First-principles data

According to PBEsol, BP (boron monophosphide) [P6₃/mmc, No. 194] has a unit-cell volume of 40.49 Å³ and a number of formula units Z of 2.
According to PBE, Mg₂SSe [P3m1, No. 156] has a unit-cell volume of 199.3 Å³ and a number of formula units Z of 2.
At the r²SCAN level, NiPd₄Pt₃ [I4/mmm, No. 139] shows a unit-cell volume (Z = 2) of 235.0 Å³ and a volume per atom of 14.69 Å³.
At the r2SCAN+rVV10 level, V2Ni3Sb3 [Imm2] shows a unit-cell volume (16 atoms) of 286.4 Å³ and a volume per atom of 17.90 Å³.
At the r2SCAN+rVV10 level, In₂SiO₅ [P-1, No. 2] shows a unit-cell volume (Z = 4) of 388.5 Å³.
According to PBEsol, Co₃Ag₂Ru₃ [P3m1, No. 156] (remark: not the ground state) has a unit-cell volume (Z = 1) of 104.8 Å³ and a volume per atom of 13.10 Å³.
According to r2SCAN+rVV10, ordered Na₀.₅Li₀.₅O [P6₃/mmc, No. 194] has a unit-cell volume of 79.36 Å³ and a number of atoms in the cell of 8.
According to r²SCAN, GaSi₅ [Pmma, No. 51] has a unit-cell volume (Z = 12) of 1428 Å³ and a volume per atom of 19.84 Å³.
According to r2SCAN+rVV10, RuSi₂O₇ [P2₁/m, No. 11] has a unit-cell volume (Z = 2) of 267.6 Å³.
According to r2SCAN+rVV10, Bi2Te3-type In2Te3 [R-3m] has a unit-cell volume (hexagonal axes, 15 atoms) of 464.1 Å³ and a volume per atom of 30.94 Å³.
According to r2SCAN+D3(BJ), HfMo₂Se₈ [P-3m1, No. 164] has a unit-cell volume (Z = 1) of 311.5 Å³.
At the PET-OMAD-S (machine-learned potential) level, Pd2Se3 [Pbcn] shows a unit-cell volume of 381.6 Å³ and a number of atoms in the cell of 20.
According to r2SCAN+rVV10, Al4CS4 [Cmc21] has a unit-cell volume of 705.8 Å³ and a number of formula units Z of 4.
According to MACE-MPA-0 (machine-learned potential), TlSbGe2N4 [I-4] has a unit-cell volume of 239.4 Å³ and a number of formula units Z of 2.
At the PBE level, AuCu3-type YPt₃ shows a unit-cell volume of 69.94 Å³ and a number of atoms in the cell of 4.
At the r2SCAN+rVV10 level, Heusler VCo₂Al shows a unit-cell volume (16 atoms) of 185.8 Å³ and a volume per atom of 11.61 Å³.
According to MACE-MPA-0 (machine-learned potential), ZrTi₃Si₄ [Pmm2, No. 25] has a unit-cell volume of 125.0 Å³, a number of formula units Z of 1 and a volume per atom of 15.62 Å³.
At the MACE-MPA-0 (machine-learned potential) level, θ-Al2O3 [C2/m] shows a unit-cell volume (20 atoms) of 193.1 Å³.
According to GFN1-xTB (tight binding), In₅GaP₅As [P3m1, No. 156] has a unit-cell volume of 311.3 Å³ and a number of formula units Z of 1.
At the PBEsol level, InGa₄AlP₆ [Pmm2, No. 25] shows a unit-cell volume (Z = 1) of 251.6 Å³.
At the PBEsol level, Mg₆CuZn [I4/mmm, No. 139] shows a unit-cell volume (16 atoms) of 308.6 Å³.
At the r2SCAN+rVV10 level, Sr2MgWO6 [I4/m] shows a unit-cell volume (20 atoms) of 244.8 Å³.
At the PBE+D3(BJ) level, P (elemental phosphorus) [Cmce, No. 64] shows a unit-cell volume (8 atoms) of 141.1 Å³.
At the r²SCAN level, Na₈GeO₆ [P6₃cm, No. 185] shows a unit-cell volume (Z = 2) of 424.8 Å³.
According to PBE, Ta9Re4Co [P63/mmc] has a unit-cell volume (28 atoms) of 484.7 Å³.
At the r²SCAN level, IrGa₂Ge [Cmcm, No. 63] shows a unit-cell volume of 261.3 Å³, a number of atoms in the cell of 16 and a volume per atom of 16.33 Å³.
At the optB88-vdW level, ScNbMoGa [P4mm, No. 99] shows a unit-cell volume of 70.57 Å³ and a number of formula units Z of 1.
According to WC, LaPb₃ [Pm-3m, No. 221] has a unit-cell volume of 118.3 Å³ and a number of atoms in the cell of 4.
According to LDA, SrHF [F-43m] has a unit-cell volume (12 atoms) of 182.9 Å³.
At the PET-OMat-S (machine-learned potential) level, Mn₄Fe₂Pt₂PdNi [I4mm, No. 107] shows a unit-cell volume of 547.6 Å³, a number of atoms in the cell of 40 and a volume per atom of 13.69 Å³.
At the r2SCAN+rVV10 level, PbInN [P4/nmm, No. 129] shows a unit-cell volume of 120.7 Å³ and a number of formula units Z of 2.
According to PBEsol, pyrite-type GeN₂ [Pa-3, No. 205] has a unit-cell volume (Z = 4) of 102.8 Å³.